DFT results

compound; space group; theory; electronic dielectric constant with a scissor shift to the HSE06 band gap; static permittivity ε_s (HSE06-corrected band gap)
Cs3AgSe2; R-3c; PBEsol, with the gap widened to HSE06's; 3.4; 6.9
Cu2CdSiSe2S2; No. 5; PBEsol, with the gap widened to HSE06's; 7.0; 10.0